Calculated properties

Formula & Symmetry & Functional & Result \\
\hline
Ga$_2$TeSe & P3m1 & PBE+D3(BJ) & conventional cell volume 216.9 Å³; number of formula units Z 2 \\
Li2HgSiSTe3 & Cm & PBE0-1/3 & conventional cell volume 438.2 Å³; number of formula units Z 2 \\
KPdH2 & Cmcm & DFT-r2SCAN & conventional cell volume (Z = 4) 295.8 Å³; volume per atom 18.49 Å³ \\
Li2O & Fm-3m & DFT-r2SCAN & conventional cell volume 96.36 Å³; number of atoms in the cell 12; volume per atom 8.030 Å³ \\
HfW3Si8 & Cmmm & DFT-PBEsol & conventional cell volume (24 atoms) 334.0 Å³ \\
SrPdSb & Cmcm & DFT-HSE06 & conventional cell volume (Z = 4) 330.2 Å³ \\
Rb2Te3 & Pmmn & DFT-r2SCAN & conventional cell volume (Z = 2) 408.2 Å³; volume per atom 40.82 Å³ \\
ordered BeSn$_{0.5}$Si$_{0.5}$As$_2$ & I$\bar{4}$ & DFT-r2SCAN & conventional cell volume 329.0 Å³; number of atoms in the cell 16 \\